Calculated properties

crystal  space group  method  remark  result
Pt$_{7}$SnGe$_{2}$  I4/mmm  r2SCAN  -  energy above hull 18 meV/atom; cohesive energy 5.48 eV/atom; states at Fermi level 0.33 per eV per atom; unenhanced Sommerfeld coefficient 7.8 mJ/(mol K²); density 16.46 g/cm³; formation energy with spin-orbit coupling -0.359 eV/atom
Sc$_{2}$CuRu  P4/mmm  PET-OMAD-S (machine-learned potential)  -  mean linear thermal expansion coefficient at 300 K 11.14 10⁻⁶/K; mean Grüneisen parameter at 300 K 1.624; heat capacity at constant pressure at 300 K 95.44 J/(mol K); entropy at 298.15 K 129.52 J/(mol K)
Cu$_{5}$Zn$_{2}$Ga  I4/mmm  r2SCAN  -  energy above hull 9 meV/atom; cohesive energy 3.26 eV/atom; states at Fermi level 0.26 per eV per atom; unenhanced Sommerfeld coefficient 4.96 mJ/(mol K²); density 8.75 g/cm³
Ru2AgAu3O10  Pmm2  PBEsol+DMFT  -  electronic heat capacity coefficient γ 3.49 mJ/(mol K²)
Cu$_{2}$GaS$_{3}$  Imm2  r2SCAN  -  energy above hull 0.0 meV/atom; cohesive energy 3.83 eV/atom; states at Fermi level 0.51 per eV per atom; unenhanced Sommerfeld coefficient 7.20 mJ/(mol K²); density 4.46 g/cm³
Rb$_{12}$PuO$_{7}$  R$\bar{3}$  r²SCAN+rVV10  -  energy above hull 23 meV/atom; cohesive energy 3.11 eV/atom; states at Fermi level 0.10 per eV per atom; unenhanced Sommerfeld coefficient 4.6 mJ/(mol K²); density 2.91 g/cm³; formation energy with spin-orbit coupling -1.451 eV/atom
LaHfNbO$_{6}$  P$\bar{3}$1c  r2SCAN  -  isochoric heat capacity (50 K) 36.0 J/(mol K); isochoric heat capacity (100 K) 77.4 J/(mol K); isochoric heat capacity (200 K) 140.4 J/(mol K); isochoric heat capacity (298 K) 174.6 J/(mol K); isochoric heat capacity (600 K) 208.8 J/(mol K); isochoric heat capacity (1000 K) 218.7 J/(mol K)
CoPtNi$_{3}$Al$_{3}$  P4mm  PBEsol+DMFT  -  electronic heat capacity coefficient γ 11.960 mJ/(mol K²)
Ca$_{2}$PdAu$_{3}$Zn$_{4}$  P$\bar{4}$m2  r2SCAN  -  energy above hull 39 meV/atom; cohesive energy 3.00 eV/atom; states at Fermi level 0.39 per eV per atom; unenhanced Sommerfeld coefficient 9.2 mJ/(mol K²); density 8.92 g/cm³; formation energy with spin-orbit coupling -0.571 eV/atom
Co$_{3}$Sb$_{5}$As  P2/m  r2SCAN  -  energy above hull 67 meV/atom; cohesive energy 3.40 eV/atom; states at Fermi level 0.29 per eV per atom; unenhanced Sommerfeld coefficient 6.12 mJ/(mol K²); density 8.21 g/cm³; formation energy with spin-orbit coupling -0.086 eV/atom
Ni5GaP  P4/mmm  PBEsol+DMFT  -  electronic heat capacity coefficient γ 3.332 mJ/(mol K²)
glassy Ge$_{0.44}$Sb$_{0.24}$Se$_{0.32}$  -  r²SCAN+rVV10  a learned potential made the glass  vibrational entropy at 300 K 4.92 k_B per atom; zero-point energy 25.5 meV/atom
MgIn$_{6}$Sn$_{2}$  P$\bar{3}$m1  r2SCAN  -  cohesive energy 2.48 eV/atom; states at Fermi level 0.33 per eV per atom; unenhanced Sommerfeld coefficient 7.02 mJ/(mol K²); density 6.63 g/cm³; formation energy with spin-orbit coupling 0.036 eV/atom
Ta$_{6}$NiAs$_{2}$  P$\bar{6}$2m  PBEsol+DMFT  -  electronic heat capacity coefficient γ 17.082 mJ/(mol K²)
MoRu$_{3}$  P6$_{3}$/mmc  r2SCAN  -  heat capacity at constant pressure at 300 K 97.6 J/(mol K); specific heat at 300 K 0.244 J/(g K); electrons part of heat capacity 2.8 J/(mol K)
Co$_{3}$In$_{2}$O$_{8}$  C2/m  r2SCAN  -  energy above hull 7 meV/atom; cohesive energy 4.68 eV/atom; states at Fermi level 0.25 per eV per atom; unenhanced Sommerfeld coefficient 7.5 mJ/(mol K²); density 6.58 g/cm³
ScHf$_{2}$B$_{6}$  P6/mmm  PET-OMAD-S (machine-learned potential)  -  lowest optical phonon at the zone centre (negative if imaginary) 164.4 cm⁻¹; mean linear thermal expansion coefficient at 300 K 4.691 10⁻⁶/K; mean Grüneisen parameter at 300 K 1.051; heat capacity at constant pressure at 300 K 149.49 J/(mol K); entropy at 298.15 K 124.02 J/(mol K)
V$_{2}$Co$_{9}$Zn  P4/mmm  r2SCAN  -  energy above hull 80 meV/atom; cohesive energy 4.44 eV/atom; states at Fermi level 0.79 per eV per atom; unenhanced Sommerfeld coefficient 22.4 mJ/(mol K²); density 8.74 g/cm³
hafnium aluminum tantalum oxide glass (Al/(Hf+Al+Ta) = 0.29, Ta/(Hf+Al+Ta) = 0.2)  -  r²SCAN+rVV10  a learned potential made the glass  vibrational entropy at 300 K 2.25 k_B per atom; zero-point energy 74.5 meV/atom
CaS$_{2}$O$_{7}$  P$\bar{1}$  r2SCAN  -  vibrational entropy (50 K) 27 J/(mol K); vibrational entropy (100 K) 67 J/(mol K); vibrational entropy (200 K) 137 J/(mol K); vibrational entropy (298 K) 194 J/(mol K); vibrational entropy (600 K) 325 J/(mol K); vibrational entropy (1000 K) 439 J/(mol K)
amorphous Si61Al15Zr13B11 oxynitride with 45% N  -  r²SCAN+rVV10  a learned potential made the glass  vibrational entropy at 300 K 1.53 k_B per atom; zero-point energy 103 meV/atom
Ca$_{2}$ScPt$_{7}$Si$_{3}$  I$\bar{4}$m2  r2SCAN  -  energy above hull 0.0 meV/atom; cohesive energy 5.88 eV/atom; states at Fermi level 0.24 per eV per atom; unenhanced Sommerfeld coefficient 7.4 mJ/(mol K²); density 11.54 g/cm³; formation energy with spin-orbit coupling -1.087 eV/atom
La4CoPd  C2/c  r2SCAN  -  energy above hull 77 meV/atom; cohesive energy 4.34 eV/atom; states at Fermi level 1.09 per eV per atom; unenhanced Sommerfeld coefficient 15.36 mJ/(mol K²); density 6.58 g/cm³
Y$_{2}$NiRu$_{3}$  R$\bar{3}$m  r2SCAN  -  energy above hull 0.0 meV/atom; cohesive energy 5.64 eV/atom; states at Fermi level 0.49 per eV per atom; unenhanced Sommerfeld coefficient 6.96 mJ/(mol K²); density 8.79 g/cm³
P3N3Cl3F3  Cmc21  r²SCAN+rVV10  -  isochoric heat capacity (50 K) 64 J/(mol K); isochoric heat capacity (100 K) 103 J/(mol K); isochoric heat capacity (200 K) 166 J/(mol K); isochoric heat capacity (298 K) 205 J/(mol K); isochoric heat capacity (600 K) 262 J/(mol K); isochoric heat capacity (1000 K) 283 J/(mol K)
HfZr$_{2}$Pd$_{2}$  P4/mbm  r2SCAN  -  energy above hull 68 meV/atom; cohesive energy 5.70 eV/atom; states at Fermi level 0.89 per eV per atom; unenhanced Sommerfeld coefficient 10.45 mJ/(mol K²); density 9.71 g/cm³; formation energy with spin-orbit coupling -0.508 eV/atom
TiTe$_{2}$  P6$_{3}$mc  PBEsol+DMFT  -  electronic heat capacity coefficient γ 4.665 mJ/(mol K²)
BaYF5  C2/c  r2SCAN  -  vibrational entropy (50 K) 14.7 J/(mol K); vibrational entropy (100 K) 52.5 J/(mol K); vibrational entropy (200 K) 129.5 J/(mol K); vibrational entropy (298 K) 187.6 J/(mol K); vibrational entropy (600 K) 302.4 J/(mol K); vibrational entropy (1000 K) 389.9 J/(mol K)
Sc$_{2}$Pt$_{4}$InAl  P$\bar{3}$m1  r2SCAN  -  energy above hull 45 meV/atom; cohesive energy 5.70 eV/atom; states at Fermi level 0.59 per eV per atom; unenhanced Sommerfeld coefficient 11.12 mJ/(mol K²); density 11.74 g/cm³; formation energy with spin-orbit coupling -1.076 eV/atom
KPdZrF$_{7}$  Pnna  r2SCAN  -  isochoric heat capacity (50 K) 56 J/(mol K); isochoric heat capacity (100 K) 118 J/(mol K); isochoric heat capacity (200 K) 186 J/(mol K); isochoric heat capacity (298 K) 215 J/(mol K); isochoric heat capacity (600 K) 240 J/(mol K); isochoric heat capacity (1000 K) 246 J/(mol K)
GdB$_{2}$C$_{2}$  P4/mbm  r2SCAN  -  energy above hull 0.0 meV/atom; cohesive energy 6.84 eV/atom; states at Fermi level 0.18 per eV per atom; unenhanced Sommerfeld coefficient 2.05 mJ/(mol K²); density 6.44 g/cm³
La$_{4}$Zn$_{3}$Ga  R$\bar{3}$m  r2SCAN  -  energy above hull 18 meV/atom; cohesive energy 3.28 eV/atom; states at Fermi level 1.11 per eV per atom; unenhanced Sommerfeld coefficient 21.04 mJ/(mol K²); density 6.42 g/cm³